{"formula": "BaTaO3", "sg": "Pm-3m", "xc": "PET-MAD-S 1.6 (machine-learned potential)", "cell volume V [Å³]": 68.23, "number of atoms in the cell": 5}
{"formula": "AuSrSi₃", "sg": "No. 107", "xc": "rVV10", "volume of the unit cell [Å³]": 201.9, "number of atoms in the cell": 10}
{"formula": "Ga₃Sc₂Y₉S₂₁", "sg": "No. 146", "xc": "hybrid DFT (HSE06)", "cell volume V (hexagonal axes, 210 atoms) [Å³]": 4498}
{"formula": "IrRu", "sg": "No. 221", "xc": "MACE-MPA-0 (machine-learned potential)", "volume of the unit cell [Å³]": 29.84, "number of formula units Z": 1}